DFT results

DFT-r2SCAN run on KSnSb (space group P3m1), temperature: 300 finished: lattice thermal conductivity along c at 300 K by the Boltzmann equation in r2SCAN = 1.53 W/(m K)
DFT-r2SCAN run on Mg2RhIrO8 (space group Cmmm) finished: mean Bader charge (Mg) = 1.77 e, mean Bader charge (Rh) = 1.89 e, mean Bader charge (Ir) = 2.40 e, mean Bader charge (O) = -0.98 e
DFT-HSE06 run on Ca2CN2H2 (space group P-3m1) finished: density = 2.061 g/cm³, mean distance to the nearest neighbour = 1.858 Å, lattice constant a = 3.758 Å, lattice constant c = 8.048 Å, mean distance from the Ca site to its 7 nearest neighbours = 2.397 Å
r2SCAN+rVV10 run on triclinic C₅H₆Br₂S₅ (space group P1̄, No. 2) finished: elastic constant (C24) = 0.0 GPa, elastic constant (C25) = -0.5 GPa, elastic constant (C26) = -0.8 GPa, elastic constant (C34) = 2.1 GPa, elastic constant (C35) = -1.4 GPa, elastic constant (C36) = -0.6 GPa
DD-r2SCANH run on MgSiPBi (space group I212121) finished: calculated smallest direct gap = 0.996 eV
DFT-HSE06 run on Ag2CoAlF7 (space group Imma) finished: calculated widest gap near the Fermi level = 3.098 eV, largest spin moment on one atom = 2.739 μB
r2SCAN+rVV10 with HSE06 band edges run on tetragonal LiSTl (space group P4/nmm, No. 129), point defect S_Tl, at the defect's most favorable μ limit finished: formation energy with Fermi level in mid gap = 0.96 eV
DFT-r2SCAN run on monoclinic Hg₂Li₂O₆Te (space group C2/m, No. 12) finished: calculated least direct gap with spin-orbit coupling = 2.70 eV
DFT-r2SCAN run on orthorhombic Al₃Ir₂NiSc₂Zr (space group Amm2, No. 38) finished: reflectance (450 nm) = 56 %, reflectance (550 nm) = 54 %, reflectance (633 nm) = 53 %, reflectance (650 nm) = 53 %
r2SCAN shifted to the HSE06 gap + spin-orbit coupling run on rhombohedral NaRbSbTl (space group R3m, No. 160) finished: calculated onset above band gap = 0.34 eV, onset of direct absorption at 10 per μm = 1.25 eV, direct absorption at 589 nm = 33 per μm, efficiency of an ideal solar cell 0.5 μm thick by direct absorption = 16.5 %
DFT-r2SCAN run on cubic Pb₃Sr (space group Pm3̄m, No. 221) finished: interband ε2 (3 eV) = 4.6, interband ε2 (5 eV) = 4.8
DFT-r2SCAN run on triclinic NbTa₂Ti₄ (space group P1̄, No. 2) finished: mean Bader basin volume (Ti) = 14.3 Å³, mean Bader basin volume (Ta) = 22.7 Å³, mean Bader basin volume (Nb) = 20.7 Å³
r2SCAN+rVV10 run on Sr5N2Se2 (space group C2/m) finished: hole mass (along b) = 1.1 m_e, hole mass (at 12° from the normal to the bc plane) = 2.0 m_e, hole mass (at 12° from c) = 4.3 m_e
DFT-r2SCAN run on rhombohedral AgPSi (space group R3m, No. 160) finished: electrons per atom (filled shells, Ag 4d) = 9.8, band centre from the valence band top (filled shells, Ag 4d) = -3.55 eV, electrons per atom (filled shells, Si 3p) = 2.6, electrons per atom (filled shells, P 3p) = 3.7, band centre from the valence band top (filled shells, P 3p) = -3.36 eV
DFT-r2SCAN run on tetragonal Co₂HfMn (space group P4/mmm, No. 123) finished: shear modulus = 98.2 GPa, Young's modulus = 246 GPa, Poisson ratio = 0.25, density = 10.6 g/cm³, hydrostatic bulk modulus = 165 GPa, universal anisotropy index = 0.14
PBE0 run on Heusler Ru2MnGa (space group Fm-3m) finished: formation energy = -0.34 eV per atom
DFT-r2SCAN run on hexagonal Ag₆AuIn (space group P6̄m2, No. 187) finished: reflectance (450 nm) = 73 %, reflectance (550 nm) = 86 %, reflectance (633 nm) = 89 %, reflectance (650 nm) = 89 %
DFT-r2SCAN run on tetragonal beryllium diphosphide (space group P4₁2₁2, No. 92), (101) face, top layer BeP, then P finished: calculated gap at face = 0.00 eV
DFT-r2SCAN run on tetragonal F₂HMgRb (space group P4/mmm, No. 123) finished: energy above hull = 20 meV/atom, cohesive energy = 3.76 eV/atom, density = 3.66 g/cm³
r2SCAN+rVV10 run on C5H16ClN2O4PPd (space group P-1) finished: electrons per atom (filled shells, C 2p) = 3.0, band centre from the valence band top (filled shells, C 2p) = -5.22 eV, electrons per atom (filled shells, P 3p) = 1.3, band centre from the valence band top (filled shells, P 3p) = -6.34 eV, electrons per atom (filled shells, O 2p) = 5.0, band centre from the valence band top (filled shells, O 2p) = -4.06 eV
DFT-r2SCAN run on tetragonal Co₄NiSc₅ (space group P4/mmm, No. 123) finished: colour CIELAB (L*) = 72, colour CIELAB (a*) = 0.00, colour CIELAB (b*) = -6, colour CIELAB (C*) = 6
DFT-r2SCAN run on monoclinic Cr₃Se₈Sn₂ (space group C2/m, No. 12) finished: elastic constant (C46) = 4.1 GPa
r2SCAN+U run on calcite-type cobaltous carbonate finished: thermal expansion at 300 K (a) = 4.6 ppm/K, thermal expansion at 300 K (b) = 4.6 ppm/K, thermal expansion at 300 K (c) = 21.0 ppm/K
r2SCAN+rVV10 run on Si–Al–P–O glass (21.8 at.% Si, 8.5 at.% Al, 3.8 at.% P and 65.9 at.% O) (remark: a learned potential made the glass) finished: mean Born charge (Al) = 2.71 e, mean Born charge (O) = -1.61 e, mean Born charge (P) = 3.50 e, mean Born charge (Si) = 3.21 e
DFT-r2SCAN run on NiPd2Pt6 (space group C2/m) finished: electrons per atom (filled shells, Ni 3d) = 8.7, band centre from the Fermi level (filled shells, Ni 3d) = -2.15 eV, electrons per atom (filled shells, Pd 4d) = 9.2, band centre from the Fermi level (filled shells, Pd 4d) = -2.78 eV, electrons per atom (filled shells, Pt 5d) = 8.9, band centre from the Fermi level (filled shells, Pt 5d) = -3.43 eV
r2SCAN+rVV10 with HSE06 band edges run on hexagonal molybdenum(IV) telluride (space group P6̄m2, No. 187), point defect V_Te, Wyckoff position 2h (1/3, 2/3, 0.06), at the chemical potential limit that most favours the defect finished: formation energy with Fermi level in mid gap = 2.48 eV
DFT-HSE06 run on Ba2ZrSnO6 (space group Fm-3m) finished: volume = 14.3 Å³ per atom
DFT-r2SCAN run on tetragonal CrGa₂Ir₂NiTi₂ (space group P4̄m2, No. 115) finished: nearest neighbours (Ir–Ga) = 2.60 Å, nearest neighbours (Ni–Ga) = 2.60 Å, nearest neighbours (Ti–Ir) = 2.60 Å, nearest neighbours (Ti–Ni) = 2.60 Å, nearest neighbours (Ti–Cr) = 2.63 Å
r2SCAN+rVV10 run on amorphous Hf85Si15 oxynitride with 42% N (remark: a learned potential made the glass; this method failed its lab check; its conductivities tend to be low) finished: Allen-Feldman thermal conductivity (600 K) = 0.894 W/(m K)
r2SCAN+rVV10 run on Tl3RuCl7 (space group Cm) finished: hole mass (along b) = 5.1 m_e, hole mass (along a) = 14 m_e
DFT-r2SCAN run on monoclinic AsGaO₃ (space group Cm, No. 8) finished: quadrupole coupling size (As) = 215 MHz, highest NQR line (As) = 108 MHz
r2SCAN+rVV10 run on triclinic C₁₅H₁₂N₄O₄S (space group P1̄, No. 2) finished: distance to the next valence band = 0.01 eV